Formula & Space group & Method & Remark & Result \\
\hline
monoclinic CrF6Tc & #12 & r2SCAN+U & - & calculated direct band gap 0.19 eV \\
rhombohedral Al7Au2Sr3 & #166 & DFT (r2SCAN) & - & density of states within about 0.4 eV of the Fermi energy 0.380 states/eV per atom \\
tetragonal Al8CaPd4 & #139 & DFT (r2SCAN) & - & Pd 4d orbital occupancy per atom 9.3; occupied Pd 4d band center relative to the Fermi level -4.18 eV; Al 3p orbital occupancy per atom 2.3; occupied Al 3p band center relative to the Fermi level -3.75 eV \\
trigonal LaPdPt2Si2 & #164 & DFT (r2SCAN) & - & C11 250 GPa; C12 135 GPa; C13 100 GPa; C33 185 GPa; C44 54.8 GPa; C14 26.8 GPa \\
trigonal Au2GdGe2La & #156 & hybrid DFT (HSE06) & - & calculated bandgap 0.00 eV \\
CaHfS3 & Pnma & r2SCAN+rVV10 & - & volume 21.6 Å³ per atom \\
orthorhombic In2Sc3Zr3 & #47 & DFT (r2SCAN) & - & Sc 3d partial density of states at the Fermi level per eV per Sc atom 0.69; Zr 4d partial density of states at the Fermi level per eV per Zr atom 0.95; In 5s partial density of states at the Fermi level per eV per In atom 0.008; In 5p partial density of states at the Fermi level per eV per In atom 0.16 \\
rhombohedral BaBiO3 & R-3 & r2SCAN with spin–orbit coupling & The undoped crystal's own electrons and holes change the coefficient by 10 μV/K or more up to 10¹⁸ per cm³ at 300 K, up to 10²⁰ at 600 K and up to 10²⁰ at 900 K, and the second set's often at heavier doping and lower temperature too. Those values, of which some even have their sign reversed, hang on the gap, and on giving electrons and holes the same relaxation time. r2SCAN usually makes a gap too narrow. HSE06 gives these bands a gap of 0.67 eV & intrinsic electrical conductivity in the a direction divided by the relaxation time at 300 K 0.029 ×10¹⁸ per Ω m s; intrinsic electrical conductivity in the a direction divided by the relaxation time at 600 K 1.2 ×10¹⁸ per Ω m s; intrinsic electrical conductivity in the a direction divided by the relaxation time at 900 K 4.6 ×10¹⁸ per Ω m s; ratio of c-axis electrical conductivity to relaxation time at 300 K without doping 0.023 ×10¹⁸ per Ω m s; ratio of c-axis electrical conductivity to relaxation time at 600 K without doping 0.91 ×10¹⁸ per Ω m s; ratio of c-axis electrical conductivity to relaxation time at 900 K without doping 3.7 ×10¹⁸ per Ω m s \\
cubic Al3As4In & #215 & DFT (r2SCAN) & signs depend on the cell's orientation & Pockels tensor component r41 (electronic part) -1.98 pm/V \\
tetragonal Ru3YbZr2 & #123 & DFT (r2SCAN) & - & NN Zr–Ru separation 2.76 angstrom; NN Yb–Ru separation 2.94 angstrom \\
trigonal Al2K2O7Sb2 & #164 & DFT (r2SCAN) & - & electron DOS effective mass 1.1 m_0; effective conduction band density of states (300 K) 3.1e+19 per cm³; energy offset of the second conduction band from the first 1.35 eV; effective mass of holes 3.2 m_0; hole DOS effective mass 7.1 m_0; VB effective density of states at 300 K 4.8e+20 per cm³ \\
Sr2AgAu6Ge & C2/m & DFT (r2SCAN) & - & formation energy per atom -0.43 eV/atom \\